DFT results

- triclinic SrSi7P10 (P1): r2SCAN E_form -0.34 eV/atom